DFT results

At the DFT-HSE06 level, the (110) surface of AgGaGeO4 (space group I-4) (ending in O over Ge, from the bulk band edges) shows a surface electron affinity (EA) of 5.4 eV.
According to r²SCAN+rVV10, the (103) surface of Ag2CdSnSe4 (space group I-42m) (ending in Se over Sn, from the bulk band edges) has a surface electron affinity (EA) of 5.4 eV.
At the DFT-r2SCAN level, a (101)-oriented surface of Ba2SrIn2O6 (space group I4/mmm) (InO termination above O, from the bulk band edges) shows a surface electron affinity (EA) of 3.0 eV.
At the DFT-HSE06 level, the (100) surface of Mg2Cd3S3Se2 (space group Imm2) (6.2 Å film) shows a surface electron affinity (EA) of 3.5 eV.
According to DFT-r2SCAN, the (111) surface of Mg2(BO3)F (space group Pnma) (ending in half a plane of Mg2B2O6 over F, from the bulk band edges) has a surface electron affinity (EA) of 1.4 eV.
At the DFT-HSE06 level, a (100)-oriented surface of enargite Cu3AsS4 (Cu2S2 termination above CuAsS2, from the bulk band edges) shows a surface electron affinity (EA) of 5.2 eV.
At the DFT-r2SCAN level, the (111) surface of Ru2TiSi (space group Fm-3m) (ending in Ru over Si, from the bulk band edges) shows a surface electron affinity (EA) of 3.7 eV.
According to DFT-HSE06, a (10-10)-oriented surface of ordered Cd0.2Zn0.8S (space group P3m1) (Cd2Zn3S5 termination above Zn5S5, from the bulk band edges) has a surface electron affinity (EA) of 3.7 eV.
At the HSEsol level, a (110)-oriented surface of HgPb2Br4 (space group C2/m) (t_film = 8.4 Å) shows a surface electron affinity (EA) of 3.2 eV.
At the DFT-r2SCAN level, a (101)-oriented surface of Zn3Se2S (space group Cc) (Zn3Se2S termination above Zn3Se2S, from the bulk band edges) shows a surface electron affinity (EA) of 3.9 eV.
According to DFT-HSE06, a (010)-oriented surface of BiMg2VO6 (space group Cmcm) (2 O termination above V, from the bulk band edges) has a surface electron affinity (EA) of 4.6 eV.
At the DFT-r2SCAN level, a (110)-oriented surface of CuMnCrO4 (space group Imma) (half a layer of Cu termination above 2 O, from the bulk band edges) shows a surface electron affinity (EA) of 4.1 eV.
According to HSEsol, a (010)-oriented surface of Ba2CN2Br2 (space group C2/m) (t_film = 9.2 Å) has a surface electron affinity (EA) of 1.4 eV.
At the DFT-HSE06 level, a (101)-oriented surface of LiSrSb (space group Pnma) (Sb termination above 2 Sr, from the bulk band edges) shows a surface electron affinity (EA) of 2.0 eV.
At the DFT-HSE06 level, a (100)-oriented surface of ordered Mg0.5Cd0.5Te (space group Pmn2_1) (t_film = 11.4 Å) shows a surface electron affinity (EA) of 3.3 eV.
According to DFT-r2SCAN, a (10-10)-oriented surface of SrMg5P4 (space group P-3m1) (half a layer of SrMg termination above Mg2P2, from the bulk band edges) has a surface electron affinity (EA) of 1.7 eV.
According to r²SCAN+rVV10, a (110)-oriented surface of cobalt chromate (CoCrO4) (space group Cmcm) (t_film = 4.5 Å) has a surface electron affinity (EA) of 6.0 eV.
At the DFT-r2SCAN level, a (102)-oriented surface of SrCuSF (space group P4/nmm) (CuF termination above SrS, from the bulk band edges) shows a surface electron affinity (EA) of 1.6 eV.
At the DFT-r2SCAN level, a (100)-oriented surface of half-Heusler YPdSb (YSb termination above Pd, from the bulk band edges) shows a surface electron affinity (EA) of 3.1 eV.
At the r²SCAN+D4 level, a (100)-oriented surface of ordered CdSe0.5Te0.5 (space group P4/nmm) (t_film = 8.3 Å) shows a surface electron affinity (EA) of 3.7 eV.
According to DFT-PBEsol, the (010) surface of Ag3BrI2 (space group Imm2) (6.7 Å film) has a surface electron affinity (EA) of 3.7 eV.
At the DFT-HSE06 level, a (1-11)-oriented surface of rhodonite (manganese metasilicate) (O (out of MnO2) termination above Mn (out of MnSiO2), O (out of MnO), Mn (out of MnO), SiO2 (out of MnSiO2), O, MnO (out of MnO2) and MnSiO, from the bulk band edges) shows a surface electron affinity (EA) of 2.1 eV.
According to DFT-HSE06, a (001)-oriented surface of Na3LiP2O7 (space group C222_1) (half a layer of Na termination above O, from the bulk band edges) has a surface electron affinity (EA) of 0.2 eV.
At the DFT-HSE06 level, a (021)-oriented surface of C10H8CdCl2N2 (space group Pban) (half a layer of H termination above 2 C, from the bulk band edges) shows a surface electron affinity (EA) of 3.3 eV.